Calculated properties

| Compound | Symmetry | Functional | Result |
|---|---|---|---|
| YbRuIrSi2 | I-4m2 | r2SCAN | ħω_p (intraband, unscreened) 3.82 eV; minimum unscreened plasma energy over polarizations 3.53 eV; lowest plasmon frequency 17.76 eV; solar absorptance at zero transmittance 48 %; visible light transmission (VLT) through a 10 nm film 30 %; width of the photon-energy range with hyperbolic dispersion 0.00 eV |
| Y2RuAl | P4/mmm | r2SCAN | ħω_p (intraband, unscreened) 4.64 eV; minimum unscreened plasma energy over polarizations 4.46 eV; lowest plasmon frequency 12.75 eV; solar absorptance at zero transmittance 46 %; visible light transmission (VLT) through a 10 nm film 25 %; width of the photon-energy range with hyperbolic dispersion 0.00 eV |
| NbVNiPt | Pmmm | r2SCAN | ħω_p (intraband, unscreened) 5.75 eV; minimum unscreened plasma energy over polarizations 5.68 eV; lowest plasmon frequency 14.19 eV; −Re(ε)/Im(ε) at a wavelength of 633 nm 0.39; solar absorptance at zero transmittance 35 %; visible light transmission (VLT) through a 10 nm film 19 % |
| ScZr6In | P4/mmm | r2SCAN | ħω_p (intraband, unscreened) 2.77 eV; minimum unscreened plasma energy over polarizations 2.35 eV; lowest plasmon frequency 15.75 eV; −Re(ε)/Im(ε) at a wavelength of 633 nm 0.32; solar absorptance at zero transmittance 38 %; visible light transmission (VLT) through a 10 nm film 24 % |
| Mg3Ag4 | I4/mmm | r2SCAN | ħω_p (intraband, unscreened) 7.85 eV; lowest plasmon frequency 7.83 eV; −Re(ε)/Im(ε) at a wavelength of 633 nm 3.0; solar absorptance at zero transmittance 17 %; visible light transmission (VLT) through a 10 nm film 42 %; width of the photon-energy range with hyperbolic dispersion 0.00 eV |
| YTi4Ir5 | P4/mmm | r2SCAN | ħω_p (intraband, unscreened) 3.71 eV; minimum unscreened plasma energy over polarizations 1.53 eV; lowest plasmon frequency 12.21 eV; solar absorptance at zero transmittance 44 %; visible light transmission (VLT) through a 10 nm film 22 %; width of the photon-energy range with hyperbolic dispersion 0.00 eV |
| Mg2As | I4/mmm | r2SCAN | ħω_p (intraband, unscreened) 2.39 eV; minimum unscreened plasma energy over polarizations 1.86 eV; lowest plasmon frequency 0.64 eV; interband absorption edge 1.10 eV; width Δ(ħω) of the transparency band above the plasmon 0.45 eV; solar absorptance at zero transmittance 58 % |
| La3Ag2Sn4 | C2/m | r2SCAN | ħω_p (intraband, unscreened) 2.62 eV; minimum unscreened plasma energy over polarizations 1.89 eV; lowest plasmon frequency 12.00 eV; solar absorptance at zero transmittance 49 %; visible light transmission (VLT) through a 10 nm film 27 %; width of the photon-energy range with hyperbolic dispersion 0.00 eV |
| 2H-NbS2 | - | r²SCAN+rVV10 | ħω_p (intraband, unscreened) 4.21 eV; minimum unscreened plasma energy over polarizations 2.00 eV; lowest plasmon frequency 8.37 eV; −Re(ε)/Im(ε) at a wavelength of 633 nm 0.11; solar absorptance at zero transmittance 58 %; visible light transmission (VLT) through a 10 nm film 67 % |
| NbNi4Al5 | P4/mmm | r2SCAN | ħω_p (intraband, unscreened) 4.88 eV; minimum unscreened plasma energy over polarizations 4.07 eV; lowest plasmon frequency 18.36 eV; −Re(ε)/Im(ε) at a wavelength of 633 nm 0.22; solar absorptance at zero transmittance 40 %; visible light transmission (VLT) through a 10 nm film 31 % |
| YPd4In6 | I-42m | r2SCAN | ħω_p (intraband, unscreened) 3.30 eV; minimum unscreened plasma energy over polarizations 3.00 eV; lowest plasmon frequency 11.42 eV; solar absorptance at zero transmittance 42 %; visible light transmission (VLT) through a 10 nm film 18 %; width of the photon-energy range with hyperbolic dispersion 0.00 eV |
| MgNbPd6 | P4/mmm | r2SCAN | ħω_p (intraband, unscreened) 3.46 eV; minimum unscreened plasma energy over polarizations 2.36 eV; lowest plasmon frequency 8.94 eV; solar absorptance at zero transmittance 39 %; visible light transmission (VLT) through a 10 nm film 12 %; width of the photon-energy range with hyperbolic dispersion 0.07 eV |
| PdCu4Ga | P-3m1 | r2SCAN | ħω_p (intraband, unscreened) 7.58 eV; lowest plasmon frequency 13.96 eV; −Re(ε)/Im(ε) at a wavelength of 633 nm 1.3; solar absorptance at zero transmittance 24 %; visible light transmission (VLT) through a 10 nm film 41 %; width of the photon-energy range with hyperbolic dispersion 0.00 eV |
| La3Pd4Zn7 | C2/m | r2SCAN | ħω_p (intraband, unscreened) 3.56 eV; minimum unscreened plasma energy over polarizations 2.85 eV; lowest plasmon frequency 12.28 eV; −Re(ε)/Im(ε) at a wavelength of 633 nm 0.57; solar absorptance at zero transmittance 35 %; visible light transmission (VLT) through a 10 nm film 29 % |
| Hf4NbZn3 | P4/mmm | r2SCAN | ħω_p (intraband, unscreened) 3.83 eV; minimum unscreened plasma energy over polarizations 2.08 eV; lowest plasmon frequency 16.71 eV; solar absorptance at zero transmittance 44 %; visible light transmission (VLT) through a 10 nm film 21 %; width of the photon-energy range with hyperbolic dispersion 0.00 eV |
| Ni3TiTe4 | P-43m | r2SCAN | ħω_p (intraband, unscreened) 2.73 eV; lowest plasmon frequency 3.93 eV; width Δ(ħω) of the transparency band above the plasmon 0.00 eV; solar absorptance at zero transmittance 52 %; visible light transmission (VLT) through a 10 nm film 47 %; mean imaginary part of the interband dielectric function from 800 to 2500 nm 21 |